Calculations on Cu4Au in C2/m with DFT-r2SCAN yield a D(E_F) with spin-orbit interaction of 0.27 per eV per atom.
With DFT-r2SCAN, we obtain for orthorhombic Th2Ru2Pb in Cmmm, #65 a D(E_F) with spin-orbit interaction of 0.52 per eV per atom.
Calculations on tetragonal Sr2Pd3GaSb4 in P-4m2, #115 with DFT-r2SCAN yield a D(E_F) with spin-orbit interaction of 0.34 per eV per atom.
With DFT-r2SCAN, we obtain for monoclinic Pd2Pt3Zn2 in C2/m, #12 a D(E_F) with spin-orbit interaction of 0.49 per eV per atom.
Calculations on BaZnAm2S5 in I4/mcm with DFT-r2SCAN yield a D(E_F) with spin-orbit interaction of 0.92 per eV per atom.
Calculations on hexagonal HfRuP in P-62m, #189 with DFT-r2SCAN yield a D(E_F) with spin-orbit interaction of 0.68 per eV per atom and a cohesive energy per atom with spin-orbit coupling (SOC) of 6.31 eV atom⁻¹.
Calculations on L21 Fe2TaGa with DFT-r2SCAN yield a D(E_F) with spin-orbit interaction of 0.41 per eV per atom.
Calculations on full-Heusler Co2MnSn with DFT-r2SCAN yield a D(E_F) with spin-orbit interaction of 0.39 per eV per atom.
With DFT-r2SCAN, we obtain for orthorhombic SrIn2Sn6 in Cmmm, #65 a D(E_F) with spin-orbit interaction of 0.41 per eV per atom.
Calculations on tetragonal LaRu2Sn2 in I4/mmm, #139 with DFT-r2SCAN yield a D(E_F) with spin-orbit interaction of 0.47 per eV per atom.
With DFT-r2SCAN, we obtain for orthorhombic YbPtAl in Pnma, #62 a D(E_F) with spin-orbit interaction of 1.82 per eV per atom.
With DFT-r2SCAN, we obtain for tetragonal ScPt6Ga in P4/mmm, #123 a D(E_F) with spin-orbit interaction of 0.69 per eV per atom.
Calculations on orthorhombic Au14ZnGa in Cmmm, #65 with DFT-r2SCAN yield a D(E_F) with spin-orbit interaction of 0.33 per eV per atom.
With DFT-r2SCAN, we obtain for orthorhombic Ca2Pd3Au4 in Fmmm, #69 a D(E_F) with spin-orbit interaction of 0.29 per eV per atom.
With DFT-r2SCAN, we obtain for tetragonal Sc2ZnSn2 in P4/mbm, #127 a D(E_F) with spin-orbit interaction of 0.37 per eV per atom.
With DFT-r2SCAN, we obtain for rhombohedral AlSnS2 in R-3m, #166 a D(E_F) with spin-orbit interaction of 0.16 per eV per atom.